DFT results

LiHFeAsO5 (P-1), N substituting for O (site 4 of 5), 1 in 20; DFT (r2SCAN) (remark: not the ground state; doubtful: a label or description may not fit the structure that was computed); average nearest-neighbor distance at the doped site 1.764 Å